Computed values

Formula, Symmetry, Functional, Result
La3Fe2Sb3O14, R-3m, SevenNet-0 (machine-learned potential), conventional cell volume (hexagonal axes) 897.8 Å³; number of atoms in the cell 66; volume per atom 13.60 Å³
SrPd₂As₂, I4/mmm, PET-MAD-S 1.6 (machine-learned potential), conventional cell volume (10 atoms) 198.7 Å³; volume per atom 19.87 Å³